| formula | space group | theory | result |
|---|---|---|---|
| SrCuNiP2 | I-4m2 | SevenNet-l3i5 (machine-learned potential) | unit-cell volume 161.6 Å³; number of atoms in the cell 10; volume per atom 16.16 Å³ |
| InGe3N5 | #7 | r2SCAN | unit cell volume (36 atoms) 478.1 Å³ |
| Na2LiTl2Br5 | C2/m | PBEsol | cell volume 574.1 Å³; number of formula units Z 2; volume per atom 28.70 Å³ |
| NbW2MoS8 | Imm2 | PBE+D3(BJ) | volume of the unit cell 421.8 Å³; number of formula units Z 2 |
| LaAu2Bi | #194 | r2SCAN+rVV10 | cell volume V (8 atoms) 199.2 Å³ |
| Cs2NaTiBr6 | #225 | PBEsol | conventional cell volume (Z = 4) 1279 Å³ |
| TlCO3 | #63 | r2SCAN | unit-cell volume (20 atoms) 288.2 Å³ |
| MgIr2Si2 | #129 | r2SCAN | unit cell volume (10 atoms) 157.4 Å³ |
| Zr3NbSn2C2 | #156 | r2SCAN | volume of the conventional unit cell (8 atoms) 139.5 Å³ |
| NaGaSi | #129 | LDA | volume of the conventional unit cell (6 atoms) 119.9 Å³; volume per atom 19.98 Å³ |
| Mn23B3C3 | #160 | PBE | volume of the unit cell (hexagonal axes) 852.6 Å³; number of atoms in the cell 87 |
| Li4Bi2Te | #69 | optB86b-vdW | unit cell volume 706.2 Å³; number of formula units Z 4 |
| Cs2RbInF6 | #225 | PBEsol | unit cell volume (40 atoms) 839.8 Å³; volume per atom 20.99 Å³ |
| CuOsO3 | #98 | r2SCAN+U | volume of the unit cell 514.0 Å³; number of atoms in the cell 40 |
| V3Mo2 | Fmmm | GAM | conventional cell volume 286.5 Å³; number of formula units Z 4 |
| InAlO3 | #160 | r2SCAN | unit cell volume (hexagonal axes, 15 atoms) 155.4 Å³; volume per atom 10.36 Å³ |
| Cr3Ge | #221 | PBEsol | unit-cell volume 47.50 Å³; number of atoms in the cell 4 |
| ordered K2S0.5Se0.5 | #12 | r2SCAN+rVV10 | unit-cell volume (12 atoms) 351.6 Å³ |
| ZnF2 | #60 | PBE | unit-cell volume 143.1 Å³; number of atoms in the cell 12 |
| ordered WSe0.25S1.75 | #160 | LDA | cell volume (hexagonal axes) 630.2 Å³; number of atoms in the cell 36; volume per atom 17.50 Å³ |
| NiAu | R-3m | r2SCAN | unit cell volume (hexagonal axes) 86.88 Å³; number of atoms in the cell 6 |
| KAg2Sb | #11 | PBEsol | unit-cell volume (Z = 2) 210.8 Å³ |
| Cs4SnPb3I12 | #87 | PET-MAD-S 1.6 (machine-learned potential) | volume of the unit cell 1952 Å³; number of formula units Z 2 |
| Sc2BiAlO6 | #146 | MACE-MPA-0 (machine-learned potential) | conventional cell volume (hexagonal axes) 357.6 Å³; number of atoms in the cell 30 |